Computed values

[MEAM (force field)] 2H-SiC (P63mc): unit cell volume (Z = 2) = 41.40 Å³
[DFT (r2SCAN)] SrAu3Ga4 (P4/mmm): unit cell volume (Z = 1) = 165.2 Å³
[r²SCAN+rVV10] antifluorite lithium telluride (Fm-3m, cubic): conventional cell volume (12 atoms) = 272.2 Å³
[SevenNet-l3i5 (machine-learned potential)] O2PbSTi (P4/mmm, tetragonal): unit cell volume = 78.21 Å³, number of formula units Z = 1
[r²SCAN+rVV10] LaMnPO (P4/nmm): unit cell volume = 143.6 Å³, number of atoms in the cell = 8, volume per atom = 17.95 Å³
[hybrid DFT (HSE06)] lanthanum copper iron oxide (La2CuFeO6) (R-3, rhombohedral): volume of the conventional unit cell (hexagonal axes, Z = 3) = 351.3 Å³
[DFT (PBEsol)] chromium tantalum nitride (CrTa11N12) (R32, rhombohedral): volume of the conventional unit cell (hexagonal axes) = 751.0 Å³, number of atoms in the cell = 72
[DFT (PBEsol)] cesium barium tin iodide (Cs2BaSnI6) (P4/m, tetragonal): cell volume V = 495.2 Å³, number of atoms in the cell = 10
[hybrid DFT (HSE06)] Pt2Cu4Al intermetallic (Cm, monoclinic): cell volume = 189.1 Å³, number of formula units Z = 2
[DFT (r2SCAN)] WPd3Cu2 intermetallic (P4/mmm, tetragonal): unit cell volume = 83.08 Å³, number of atoms in the cell = 6
[PET-OMat-S (machine-learned potential)] AsGa2P (Pmc21, orthorhombic): unit-cell volume = 178.3 Å³, number of formula units Z = 2
[r²SCAN+U] Li4NiO8P2 (P21/c, monoclinic): unit cell volume = 641.4 Å³, number of atoms in the cell = 60, volume per atom = 10.69 Å³
[DFT (PBEsol)] BCuSSe (I212121, orthorhombic): unit-cell volume (Z = 4) = 241.1 Å³
[r²SCAN+SOC] Ta3WN4 (C2): volume of the unit cell = 169.8 Å³, number of formula units Z = 2
[r²SCAN+rVV10] magnesium aluminum tin sulfide (MgAl2SnS5) (P-3m1, trigonal): volume of the conventional unit cell = 394.2 Å³, number of formula units Z = 2, volume per atom = 21.90 Å³
[DFT (r2SCAN)] C2GeMn4Sc2Si (Amm2, orthorhombic): conventional cell volume = 261.5 Å³, number of atoms in the cell = 20
[hybrid DFT (HSE06)] MgZnSi2Sb3P (P1): volume of the conventional unit cell (8 atoms) = 210.4 Å³
[DFT (PBE)] cadmium zinc selenide (CdZnSe2) (P-4m2, tetragonal): unit cell volume (4 atoms) = 106.0 Å³, volume per atom = 26.50 Å³
[PET-OMAD-S (machine-learned potential)] As5B6N (P31m, trigonal): volume of the unit cell (Z = 1) = 144.8 Å³
[DFT (r2SCAN)] BaClS (C2/m, monoclinic): unit-cell volume (Z = 4) = 356.2 Å³, volume per atom = 29.69 Å³
[DFT (r2SCAN)] scandium tin oxide (ScSnO2) (R-3m, rhombohedral): unit cell volume (hexagonal axes) = 178.4 Å³, number of formula units Z = 3
[hybrid DFT (HSE06)] Ag2BaCd4SrZn2 (Amm2, orthorhombic): volume of the conventional unit cell = 513.8 Å³, number of atoms in the cell = 20
[DFT (PBEsol)] La5Ge3N (P4/ncc): volume of the conventional unit cell = 932.0 Å³, number of formula units Z = 4
[PET-MAD-S 1.6 (machine-learned potential)] beta-silicon nitride (P63/m, hexagonal): volume of the unit cell (14 atoms) = 145.5 Å³